{"formula": "Al3Mo", "sg": "No. 71", "xc": "DFT-r2SCAN", "cell volume (8 atoms) [Å³]": 119.5}
{"formula": "CdHfZn", "sg": "I4mm", "xc": "r2SCAN+rVV10", "cell volume [Å³]": 109.9, "number of atoms in the cell": 6}